## K2NaRhH6 [P-3m1]
HSE06 results
cell volume V: 167.7 Å³
number of formula units Z: 1

## Zr6PtIn [Pm-3]
vdW-DF-cx results
cell volume: 165.2 Å³
number of atoms in the cell: 8

## Hf3S3SeTe2 [P31m]
vdW-DF3-opt1 results
unit cell volume: 224.4 Å³
number of atoms in the cell: 9

## MgGa2Si2O8 [Cmce]
r²SCAN results
volume of the unit cell (Z = 4): 507.0 Å³

## Sc6ZrTi [Pmm2]
r²SCAN results
unit cell volume (8 atoms): 189.1 Å³
volume per atom: 23.64 Å³

## NbRh [Pmma]
PBEsol results
unit-cell volume: 184.1 Å³
number of formula units Z: 6

## LiMnF4 [I41/amd]
MACE-MPA-0 (machine-learned potential) results
remark: not the ground state
cell volume V: 287.6 Å³
number of atoms in the cell: 24

## Ca3Sc2S5 [C2/m]
r2SCAN+rVV10 results
volume of the unit cell (Z = 4): 810.4 Å³

## wurtzite zinc telluride
bond-order (force field) results
volume of the unit cell (4 atoms): 109.6 Å³

## EuSc2O4I [P4/mmm]
MACE-MPA-0 (machine-learned potential) results
cell volume V (Z = 1): 137.4 Å³

## zirconium(IV) sulfide [Pnma]
r²SCAN results
conventional cell volume: 218.0 Å³
number of formula units Z: 4
volume per atom: 18.17 Å³

## La2CoPd [Amm2]
r²SCAN results
unit-cell volume (8 atoms): 194.7 Å³
volume per atom: 24.34 Å³

## AlBiO3 [C2/m]
PBEsol results
cell volume: 241.6 Å³
number of atoms in the cell: 20
volume per atom: 12.08 Å³

## MgScMoO4 [Imma]
HSE06 results
cell volume (Z = 4): 315.6 Å³

## Li6Hf2Zr5TiNi8In6Pb2 [Cm]
HSE06 results
cell volume V: 973.8 Å³
number of formula units Z: 2
volume per atom: 16.23 Å³

## Fe2Ni2O [Cmmm]
PBEsol results
conventional cell volume (Z = 2): 105.7 Å³
volume per atom: 10.57 Å³

## WRh3 [I4/mmm]
PBEsol results
cell volume (16 atoms): 222.6 Å³

## LiZnPSe4 [I-4]
PBEsol results
volume of the conventional unit cell: 337.1 Å³
number of atoms in the cell: 14
volume per atom: 24.08 Å³

## UIrGe [Pnma]
PBE results
cell volume (12 atoms): 225.5 Å³

## K2CdGeSe3S [Cmm2]
r²SCAN results
unit cell volume: 866.1 Å³
number of atoms in the cell: 32

## Ga2Al4P3As3 [P3m1]
PBEsol results
volume of the unit cell (12 atoms): 258.3 Å³
volume per atom: 21.53 Å³

## Rb2TeCl4I2 [I4/m]
r²SCAN results
volume of the conventional unit cell (Z = 2): 657.4 Å³

## CdZnSe2 [P-4m2]
PET-OMat-S+D3(BJ) (machine-learned potential) results
conventional cell volume: 102.2 Å³
number of formula units Z: 1

## MgHg2ZnTe4 [P-4m2]
HISS results
cell volume: 261.7 Å³
number of formula units Z: 1